[DFT (r2SCAN)] Sr3Mg9Zn2 in Immm: real permittivity ε′ at 633 nm = -15, Im(ε) at 633 nm = 12